We ran r2SCAN+rVV10 with HSE06 band edges on Pmc21 AlGaN2 (100) [wurtzite (11-20)] on top of Cm ScAl3N4 (010) [wurtzite (11-20)] and found that its valence offset (film less substrate) is 0.259 eV and its conduction offset (film less substrate) is -0.392 eV.

When I-42d AgInS2 (110) on top of I-42d ZnGeAs2 (110) is calculated with r2SCAN+rVV10 (remark: not checked against measurements), the valence offset (film less substrate) is -0.75 eV and the conduction offset (film less substrate) is -0.56 eV.

When P63mc ZnO(0001)A on F-43m BP(111)B is calculated with r2SCAN+rVV10 with HSE06 band edges, the valence offset (film less substrate) is -2.40 eV and the conduction offset (film less substrate) is -1.83 eV.

We ran r2SCAN+rVV10 with HSE06 band edges on F-43m BP (110) on top of Cmcm BaZnOS (110) and found that its valence offset (film less substrate) is 1.40 eV and its conduction offset (film less substrate) is -0.03 eV.

When Fm-3m Li2Te (111) on top of F-43m ZnSe (111)B, lattice match 3 is calculated with r2SCAN+rVV10 with HSE06 band edges, the valence offset (film less substrate) is -0.998 eV and the conduction offset (film less substrate) is -0.420 eV.

We ran r2SCAN+rVV10 with HSE06 band edges on F-43m GaN (100) on top of Fm-3m CaS (100) and found that its valence offset (film less substrate) is 0.36 eV and its conduction offset (film less substrate) is -0.03 eV.

We ran HSE06 hybrid DFT on F-43m BeTe (110) on top of F-43m InP (110) and found that its valence offset (film less substrate) is 0.14 eV.

We ran r2SCAN+rVV10 on I-42d ZnSiAs2 (110) on top of I-42d ZnGeAs2 (110) (remark: not checked against measurements) and found that its valence offset (film less substrate) is -0.23 eV and its conduction offset (film less substrate) is 0.50 eV.

When R-3m Ba3As2O8(01-12) on Fm-3m SrF2(110) is calculated with r2SCAN+rVV10 with HSE06 band edges, the valence offset (film less substrate) is 2.41 eV and the conduction offset (film less substrate) is -0.39 eV.

We ran r2SCAN+rVV10 with HSE06 band edges on F-43m ZnS (100) on top of P-4m2 AlInAs2 (001) [zincblende (100)] and found that its valence offset (film less substrate) is -1.01 eV and its conduction offset (film less substrate) is 1.00 eV.

When F-43m AlSb (110) on top of Pnma Ca2Ge (011) is calculated with r2SCAN+rVV10 with HSE06 band edges, the valence offset (film less substrate) is -0.563 eV and the conduction offset (film less substrate) is 0.296 eV.

We ran r2SCAN+rVV10 with HSE06 band edges on Cmcm La3TaO7(110) on Fd-3m Si(111), fit 2 and found that its valence offset (film less substrate) is -1.84 eV and its conduction offset (film less substrate) is 1.98 eV.

We ran r2SCAN+rVV10 with HSE06 band edges on P-3m1 Sm2O2Se (01-11) on top of Fd-3m Ge (100) (remark: 4f levels left out) and found that its valence offset (film less substrate) is -1.68 eV and its conduction offset (film less substrate) is 0.625 eV.

When Fm-3m BaS(100) on Pnma BaSi2O5(100) is calculated with r2SCAN+rVV10 with HSE06 band edges, the valence offset (film less substrate) is 2.60 eV and the conduction offset (film less substrate) is -1.02 eV.

When Fm-3m PbS (100) on top of P4/nmm LaSF (001) is calculated with r2SCAN+rVV10 with HSE06 band edges, the valence offset (film less substrate) is 1.72 eV.

We ran r2SCAN+rVV10 with HSE06 band edges on R-3c InF3 (10-11) on top of Pnma GeSe (100) and found that its valence offset (film less substrate) is -5.16 eV and its conduction offset (film less substrate) is -0.0571 eV.

When I-43d Sc4C3 (100) on top of Fm-3m YN (100) is calculated with r2SCAN+rVV10 with HSE06 band edges, the valence offset (film less substrate) is 1.71 eV and the conduction offset (film less substrate) is 1.62 eV.

We ran r2SCAN+rVV10 with HSE06 band edges on P-3m1 SrMg2Sb2 (0001) on top of F-43m CdTe (111)B and found that its valence offset (film less substrate) is 0.739 eV and its conduction offset (film less substrate) is 0.743 eV.

We ran r2SCAN+rVV10 with HSE06 band edges on C2/m As2Te3 (100) on top of C2/c Y2SiO5 (11-1) and found that its valence offset (film less substrate) is 2.40 eV and its conduction offset (film less substrate) is -3.50 eV.

We ran r2SCAN+rVV10 with HSE06 band edges on P42/mnm Bi2MgO6 (110) on top of Pm-3m BaSnO3 (110) and found that its valence offset (film less substrate) is -0.192 eV and its conduction offset (film less substrate) is -1.71 eV.

We ran r2SCAN+rVV10 with HSE06 band edges on P-3m1 TiS2 (0001) on top of I41/amd ScVO4 (100) and found that its valence offset (film less substrate) is 2.29 eV and its conduction offset (film less substrate) is -1.23 eV.

When P-4m2 AlInAs2 (100) [zincblende (110)] on top of Fm-3m PbS (110), lattice match 2 is calculated with r2SCAN+rVV10 with HSE06 band edges, the valence offset (film less substrate) is 0.155 eV and the conduction offset (film less substrate) is 1.11 eV.

We ran r2SCAN+rVV10 with HSE06 band edges on Pm-3m BaZrO3 (110) on top of F-43m ZnTe (110) and found that its valence offset (film less substrate) is -3.23 eV and its conduction offset (film less substrate) is -0.58 eV.

We ran r2SCAN+rVV10 with HSE06 band edges on P21/c Ca3WO6(010) on F-43m BP(110) and found that its valence offset (film less substrate) is -3.07 eV and its conduction offset (film less substrate) is -0.402 eV.